Computed values

DFT (r2SCAN) gives Li2MgPb [F-43m] a G-modulus of 25.2 GPa and an E of 61 GPa.